First-principles data

sodium ozonide (space group P2_1, monoclinic), at 10 gigapascals
functional: r2SCAN
remark: without LO-TO splitting
highest-frequency Γ mode without LO–TO splitting: 1105 1/cm

Ca8AsP3I4 (space group R-3m, rhombohedral), manganese atom occupying a calcium lattice site (Mn_Ca), Wyckoff position 18h (0.16, 0.84, 0.6)
functional: r2SCAN+rVV10 with HSE06 band edges
transition level ε(0/+1) measured from the VBM: 0.34 eV
transition level ε(0/+1) measured down from the CBM: 1.93 eV

NaBaNpBr6 (space group P-31c, trigonal)
functional: HSE06
calculated minimum vertical gap between the valence and conduction bands: 3.80 eV

HgCdS2 (space group R-3m, rhombohedral)
functional: r2SCAN+rVV10
average Bader charge of Hg: 0.46 e
average Bader charge of Cd: 1.03 e
average Bader charge of S: -0.75 e

SrHgGeSe4 (space group Ama2, orthorhombic)
functional: r2SCAN and r2SCAN+rVV10
optical permittivity ε_opt: 6.77
vibrational part of the static dielectric constant: 6.94
optical refractive index: 2.60
birefringence δ: 0.469
sub-bandgap reflectance: 0.198
electronic polarizability: 30.5 Å³ per formula unit

VSSe (space group P3m1)
functional: r2SCAN+rVV10
mean density of states in a window of roughly ±0.4 eV centred on EF: 0.250 states/eV per atom
spin polarisation of the electronic states near the Fermi level: -26.50 %
highest spin magnetic moment among all atomic sites: 1.065 μ_B

Rb3U2PuS6 (space group C2/m, monoclinic)
functional: r2SCAN+rVV10
Pu 5f orbital occupancy per atom: 5.4
occupied Pu 5f band center relative to the Fermi level: -1.17 eV
S 3p orbital occupancy per atom: 4.7
occupied S 3p band center relative to the Fermi level: -3.78 eV

MoO(HSO4)(SO4) (space group P2_1/c, monoclinic)
functional: HSE06
calculated minimum vertical gap between the valence and conduction bands: 3.47 eV

GaCrVO6 (space group P4_2nm, tetragonal)
functional: r2SCAN+U
atomic volume: 9.7 Å³/atom

CaRhIr (space group Imma, orthorhombic)
functional: r2SCAN
shear modulus G: 63.8 GPa
Young's modulus E: 169 GPa
negative ratio of transverse to axial strain: 0.32
ρ: 10.5 g cm⁻³
bulk modulus of elasticity: 158 GPa
elastic anisotropy (universal index): 0.25

CdZnSSe (space group Pm), (010) surface, 14.1 Å film
functional: Stillinger-Weber (force field)
surface energy per unit area: 0.89 J/m^2

PdAu2 (space group Fmmm, orthorhombic)
functional: MVS
mean density of states in a window of roughly ±0.4 eV centred on EF: 0.359 states/eV per atom

Sr2Ag3AuAl4 (space group P-4m2, tetragonal)
functional: r2SCAN
optical reflectivity R at 450 nm: 63 %
optical reflectivity R at 550 nm: 71 %
optical reflectivity R at 633 nm: 71 %
optical reflectivity R at 650 nm: 72 %

MnPt5Bi (space group P4/mmm, tetragonal)
functional: r2SCAN
magnetization M: 0.68 μB/atom

In3AlAs4 (space group Pm), P1 order with 42% unlike pairs
functional: LDA
remark: doubtful: it includes the strain energy of another functional's geometry
enthalpy of formation: -0.25 eV per atom

GeSiS3 (space group P21/c), Ga on Ge's site
functional: r2SCAN+rVV10 with HSE06 band edges
transition level ε(0/+1) measured from the VBM: 1.12 eV
transition level ε(0/+1) measured down from the CBM: 1.78 eV
transition level ε(−1/0) measured from the VBM: 1.39 eV
transition level ε(−1/0) measured down from the CBM: 1.51 eV

Zr5Ag (space group P4/mmm, tetragonal)
functional: PBEsol
lowest zone-center optical phonon frequency (negative if imaginary): 66.84 1/cm
basal-plane ρe-ph at 300 K: 61.62 μΩ cm
phonon-induced electrical resistivity in the c direction at 300 K: 101.4 μΩ cm
λ: 0.910
300 K electron mean free path: 2.207 nm

CsRbLi2S2 (space group P4mm, tetragonal)
functional: PBEsol
direction-averaged hole mass mh (harmonic mean): 1.071 m0
G_Hill: 14.90 GPa
E_VRH: 36.91 GPa
elastic stiffness constant C11: 50.42 GPa
elastic stiffness constant C12: 11.18 GPa

Zr3Cu4Si4 (space group Immm, orthorhombic)
functional: r2SCAN
unscreened free-electron (Drude) plasma energy: 3.44 eV
minimum unscreened ħω_p over polarizations: 3.15 eV
lowest bulk plasmon energy: 17.78 eV
αs (opaque sample): 49 %
fraction of daylight transmitted by a 10-nm-thick film: 19 %
width of the energy range where the principal components of Re ε differ in sign: 0.00 eV

CaY2Cu2AgIn3 (space group Amm2)
functional: r2SCAN
Ca 3d projected DOS at the Fermi level (states/eV per Ca atom): 0.50
Y 4d projected DOS at the Fermi level (states/eV per Y atom): 0.88
Cu 3d projected DOS at the Fermi level (states/eV per Cu atom): 0.085
Ag 4d projected DOS at the Fermi level (states/eV per Ag atom): 0.049
In 5s projected DOS at the Fermi level (states/eV per In atom): 0.035
In 5p projected DOS at the Fermi level (states/eV per In atom): 0.48

FeB-type hafnium monosilicide (space group Pnma, orthorhombic)
functional: r2SCAN+SOC
remark: The undoped crystal's own electrons and holes change the coefficient by 10 μV/K or more up to 10²¹ per cm³ at 300 K, up to 10²¹ at 600 K and up to 10²¹ at 900 K, and the second set's often at heavier doping and lower temperature too. Those values, of which some even have their sign reversed, hang on the overlap, and on giving electrons and holes the same relaxation time. HSE06 gives these bands no gap
a-axis Seebeck coefficient αa (undoped, T = 300 K): -17 uV/K
a-axis Seebeck coefficient αa (undoped, T = 600 K): -21 uV/K
a-axis Seebeck coefficient αa (undoped, T = 900 K): -19 uV/K
Seebeck coefficient along b at zero doping and T = 300 K: -17 uV/K
Seebeck coefficient along b at zero doping and T = 600 K: -23 uV/K
Seebeck coefficient along b at zero doping and T = 900 K: -24 uV/K

RuRhZnSb (space group F-43m, cubic)
functional: r2SCAN
unscreened free-electron (Drude) plasma energy: 4.42 eV
lowest bulk plasmon energy: 18.02 eV
αs (opaque sample): 46 %
fraction of daylight transmitted by a 10-nm-thick film: 22 %
interband ε2 averaged over 800–2500 nm: 26

LaZn2 (space group P6_3/mmc, hexagonal)
functional: r2SCAN
unscreened free-electron (Drude) plasma energy: 3.70 eV
minimum unscreened ħω_p over polarizations: 3.34 eV
lowest bulk plasmon energy: 12.05 eV
Q_LSP (−ε′/ε″) at 633 nm: 0.39
αs (opaque sample): 32 %
fraction of daylight transmitted by a 10-nm-thick film: 16 %

CaY3Ni8 (space group R3m, rhombohedral)
functional: r2SCAN
bulk modulus B0: 122 GPa

MnSc2TeO8 (space group Cmmm), (021) surface, ending in half a plane of TeO2 over O, from the bulk band edges
functional: HSE06
CBM depth below vacuum: 4.60 eV

SrNiZnGa (space group R3m, rhombohedral)
functional: r2SCAN
electric field gradient Vzz at Sr: -7.87 ×10²¹ V/m²
(Vxx − Vyy)/Vzz at the Sr site: 0.00
magnitude of the Sr quadrupole coupling constant: 58.0 MHz
max. NQR freq. (Sr): 9.67 MHz
electric field gradient Vzz at Ni: 3.92 ×10²¹ V/m²
(Vxx − Vyy)/Vzz at the Ni site: 0.00

Ca2Pd5Zn2Bi (space group P4/mbm)
functional: r2SCAN
real dielectric function ε1(633 nm): -5.7
ε2 at 633 nm: 18

RuP3O9 (space group P2_1/c, monoclinic)
functional: r2SCAN and HSE06
static dielectric constant ε0: 4.5

Tl2SrUS4 (space group P2/m, monoclinic)
functional: r2SCAN+rVV10
average electron effective mass: 2.30 m0

BiMg2ZrO6 (space group R3, rhombohedral)
functional: r2SCAN
one-dimensional rms displacement of Bi atoms at 298 K: 0.063 Å
one-dimensional rms displacement of Mg atoms at 298 K: 0.074 Å
one-dimensional rms displacement of Zr atoms at 298 K: 0.061 Å
one-dimensional rms displacement of O atoms at 298 K: 0.077 Å

Co4PdAl5 (space group P4/mmm, tetragonal)
functional: r2SCAN
average Bader volume per Co atom: 18.2 Å³
average Bader volume per Pd atom: 20.3 Å³
average Bader volume per Al atom: 5.4 Å³

titanium tritelluride (space group P2_1/m, monoclinic), (10-1) slab
functional: r2SCAN+rVV10
E_vac − EF: 4.59 eV